DFT results

CaMgGe [P4/nmm] / MACE-MPA-0 (machine-learned potential) / unit cell volume (Z = 2) 142.5 Å³
chalcopyrite CdGeAs2 [I-42d] / HSE06 / unit-cell volume 405.3 Å³ / number of atoms in the cell 16 / volume per atom 25.33 Å³
LaAlTa2O8 [Imm2, orthorhombic] / PBEsol / unit-cell volume (Z = 2) 313.4 Å³
PtSbSe [P213, cubic] / PET-OMAD-S (machine-learned potential) / unit-cell volume (Z = 4) 254.0 Å³
Mg3Sn5 [Cmmm, orthorhombic] / r2SCAN / unit cell volume 393.9 Å³ / number of atoms in the cell 16 / volume per atom 24.62 Å³
K2WSe4 [Pnma] / r²SCAN+rVV10 / cell volume V 862.1 Å³ / number of formula units Z 4 / volume per atom 30.79 Å³
RbFe2As2 [I4/mmm, tetragonal] / LDA (remark: doubtful: it relaxed to a cell whose proportions differ from the given one's by over 8%) / cell volume V 189.0 Å³ / number of formula units Z 2 / volume per atom 18.90 Å³
Fe6PtNi [P4/mmm, tetragonal] / EAM (force field) (remark: doubtful: it relaxed to a cell whose proportions differ from the given one's by over 8%) / volume of the unit cell 92.24 Å³ / number of formula units Z 1